DFT results

B3LYP gives Mg7Si4O14(OH)2 in C2 (remark: in the model cell's axes, which needn't be the real crystal's) an elastic modulus C11 of 249 GPa, an elastic modulus C12 of 60.2 GPa, an elastic modulus C13 of 80.7 GPa, an elastic modulus C33 of 280 GPa, an elastic modulus C44 of 85.8 GPa and an elastic modulus C66 of 82.8 GPa.
HSE06 predicts that triiron silicide (Fe3Si) in Fm-3m (remark: in the listed cell's axes, as a mean over any domains of the calculated R-3m structure) has an elastic modulus C11 of 178 GPa, an elastic modulus C12 of 105 GPa, an elastic modulus C13 of 105 GPa, an elastic modulus C33 of 178 GPa, an elastic modulus C44 of 132 GPa and an elastic modulus C66 of 132 GPa. In the lab, Fe3Si (Fm-3m) shows a C11 of 232 GPa (single crystal, 293 K, ultrasonic), a C12 of 156 GPa (single crystal, 293 K, ultrasonic) and a C44 of 135 GPa (single crystal, 293 K, ultrasonic).
HSE06 predicts that Pb4ZnS2Se3 in R-3m (remark: doubtful: the cell is unstable against strain in DFT) has an elastic modulus C11 of 57.00 GPa, an elastic modulus C12 of 71.52 GPa, an elastic modulus C13 of 43.34 GPa, an elastic modulus C33 of 88.83 GPa and an elastic modulus C44 of 17.94 GPa.
PET-OMat-S (machine-learned potential) gives NbIrNiAl in F-43m an elastic modulus C11 of 185.4 GPa, an elastic modulus C12 of 208.4 GPa and an elastic modulus C44 of -86.81 GPa.